SrLaAgS2Se (No. 63) by PBEsol => formation energy per atom -1.63 eV per atom
Tl5LaS4 (C2/m) by r2SCAN+rVV10 => formation energy per atom -0.93 eV per atom
α-Bi2O2(SeO3) (No. 39) by r2SCAN+rVV10, corrected for spin-orbit coupling => formation energy per atom -1.14 eV per atom; vs observed: formation enthalpy -884.5 kJ/mol (polycrystal, 298.15 K, decomposition equilibrium)
Y2Fe17C2 (No. 12) by r²SCAN => formation energy per atom -0.04 eV per atom
WC-type MoN (No. 187) by LDA => formation energy per atom -0.71 eV per atom; vs observed: MoN (phase not stated): formation enthalpy -17 kcal/mol
Na2MnSn2S6 (No. 12) by r²SCAN => formation energy per atom -0.91 eV per atom
Rb2SrZn2S4 (No. 12) by revTPSS (remark: doubtful: it includes the strain energy of another functional's geometry) => formation energy per atom -1.27 eV per atom
Li3BP2O8 (No. 2) by r²SCAN => formation energy per atom -2.53 eV per atom
CdGa2SeS3 (No. 1) by r²SCAN => formation energy per atom -0.82 eV per atom
Mg5Si2O8F2 (No. 14) by r²SCAN => formation energy per atom -3.22 eV per atom
SrCd2Sb2 (No. 164) by r2SCAN+rVV10 => formation energy per atom -0.64 eV per atom
NaIF4 (No. 140) by r²SCAN => formation energy per atom -1.96 eV per atom
Na3IF2 (No. 164) by PBEsol => formation energy per atom -2.11 eV per atom
MgCd2Sc6In3 (No. 12) by LDA (remark: doubtful: it includes the strain energy of another functional's geometry) => formation energy per atom -0.41 eV per atom
PtGeTe (P213) by PBEsol => formation energy per atom -0.50 eV per atom
Ti2Ag5 (I4/mmm) by BEEF-vdW (remark: doubtful: it includes the strain energy of another functional's geometry) => formation energy per atom 0.00 eV per atom
Bi3NiGe2Sb3O18 (P321) by r²SCAN => formation energy per atom -1.50 eV per atom
ScAsTe3 (No. 160) by HSE06+D3 => formation energy per atom -0.71 eV per atom
Li6Co2O7 (No. 2) by r2SCAN+U => formation energy per atom -1.71 eV per atom
As2Sb2S3Se3 (No. 160) by r2SCAN+D3(BJ) => formation energy per atom -0.17 eV per atom
NaLi2Rh3O6 (No. 148) by optB88-vdW (remark: doubtful: it includes the strain energy of another functional's geometry) => formation energy per atom -1.37 eV per atom
SrFeAlO4 (I-4) by r2SCAN+U => formation energy per atom -2.68 eV per atom
LuZn3InO6 (No. 160) by r2SCAN+D3(BJ)-ATM (remark: doubtful: it includes the strain energy of another functional's geometry) => formation energy per atom -2.07 eV per atom
Hf5B2 (No. 15) by r²SCAN => formation energy per atom -0.34 eV per atom
MgY2O4 (Cmce) by SevenNet-0+D3(BJ) (machine-learned potential) => formation energy per atom -3.30 eV per atom
rutile FeF2 (No. 136) by r2SCAN+rVV10 => formation energy per atom -2.38 eV per atom; vs observed: formation enthalpy -702.9 kJ/mol, or -2.4284 eV/atom (298 K)
Li3PS4 (No. 215) by SevenNet-0 (machine-learned potential) => formation energy per atom -0.94 eV per atom
BaLaHOF2 (P4mm) by r2SCAN+rVV10 => formation energy per atom -3.30 eV per atom
Li2WO4 (R-3) by r2SCAN+rVV10, corrected for spin-orbit coupling => formation energy per atom -2.42 eV per atom; vs observed: formation enthalpy -1603.7 kJ/mol (hexagonal, 298 K)
La2Pt4GaAl3 (No. 115) by AM05 => formation energy per atom -1.03 eV per atom
Bi8Se3 (No. 166) by r2SCAN+rVV10 => formation energy per atom -0.19 eV per atom
Mn2O(AsO4) (No. 15) by r2SCAN+U => formation energy per atom -1.81 eV per atom